Computed values

Calculations on BaGe2O5 (space group #12) with r²SCAN yield a volume of the conventional unit cell (32 atoms) of 399.0 Å³.

With PBEsol, we obtain for Sn3Ge3S3Te2Se (space group #8) a volume of the conventional unit cell of 585.1 Å³, a number of atoms in the cell of 24 and a volume per atom of 24.38 Å³.

Calculations on Hg2ZnS2Se (space group #156) with Stillinger-Weber (force field) yield a volume of the conventional unit cell (6 atoms) of 145.4 Å³ and a volume per atom of 24.23 Å³.

Calculations on Hg2Ge2PAs3 (space group #5) with r²SCAN yield a volume of the conventional unit cell of 789.0 Å³ and a number of atoms in the cell of 32.

Calculations on BeCdSn2P4 (space group I-4) with r²SCAN+D3(BJ) yield a volume of the conventional unit cell (Z = 2) of 355.1 Å³ and a volume per atom of 22.19 Å³.

With PET-OMAD-S (machine-learned potential), we obtain for Pt2AgGa (space group #69) a volume of the conventional unit cell (Z = 4) of 240.8 Å³ and a volume per atom of 15.05 Å³.

With r²SCAN+rVV10, we obtain for Ra2LaRuO6 (space group #225) (remark: not the ground state) a volume of the conventional unit cell of 640.4 Å³ and a number of formula units Z of 4.

Calculations on YHf2N3 (space group #164) with PBEsol yield a volume of the conventional unit cell (Z = 1) of 73.17 Å³ and a volume per atom of 12.19 Å³.

Calculations on Sc2ZnAl (space group Pmma) with SevenNet-0 (machine-learned potential) yield a volume of the conventional unit cell (8 atoms) of 153.3 Å³.

Calculations on Hf2ZrPtS8 (space group #12) with r²SCAN yield a volume of the conventional unit cell of 535.2 Å³ and a number of atoms in the cell of 24.

With MACE-MPA-0 (machine-learned potential), we obtain for rocksalt ZrC (space group #225) a volume of the conventional unit cell of 105.8 Å³ and a number of formula units Z of 4.

With r²SCAN, we obtain for Y3RuO6 (space group #148) a volume of the conventional unit cell (hexagonal axes, 60 atoms) of 782.4 Å³.

With r²SCAN, we obtain for CaBeSi2C3 (space group #194) a volume of the conventional unit cell of 149.0 Å³, a number of formula units Z of 2 and a volume per atom of 10.64 Å³.

With r²SCAN, we obtain for BaMgAg (space group #129) a volume of the conventional unit cell (6 atoms) of 191.6 Å³.

Calculations on MnRuP (space group #129) with r²SCAN+rVV10 yield a volume of the conventional unit cell (6 atoms) of 86.40 Å³.

With r²SCAN+rVV10, we obtain for KCeThTe6 (space group #38) a volume of the conventional unit cell of 638.1 Å³, a number of atoms in the cell of 18 and a volume per atom of 35.45 Å³.

Calculations on CsCl-type ScRh with BEEF-vdW yield a volume of the conventional unit cell of 33.96 Å³, a number of formula units Z of 1 and a volume per atom of 16.98 Å³.

Calculations on Mg6SnSiO2 (space group #123) with r²SCAN yield a volume of the conventional unit cell of 154.3 Å³ and a number of formula units Z of 1.

Calculations on Na3ScCr2O6 (space group #12) with r²SCAN+U yield a volume of the conventional unit cell of 255.4 Å³ and a number of formula units Z of 2.

With r²SCAN, we obtain for Cd3SnPbSe5 (space group R3m) a volume of the conventional unit cell (hexagonal axes, 30 atoms) of 752.5 Å³.

Calculations on Pd2Zn (space group #139) with LDA yield a volume of the conventional unit cell (6 atoms) of 81.18 Å³.

Calculations on SnPbSSe (space group Pmc21) with LDA yield a volume of the conventional unit cell of 197.4 Å³, a number of formula units Z of 2 and a volume per atom of 24.68 Å³.

With HSEsol, we obtain for Cs2CrF4 (space group I4/mmm) (remark: not the ground state) a volume of the conventional unit cell of 268.4 Å³ and a number of formula units Z of 2.

With r²SCAN+U, we obtain for Mg2CrTa2O8 (space group #2) a volume of the conventional unit cell (26 atoms) of 296.1 Å³ and a volume per atom of 11.39 Å³.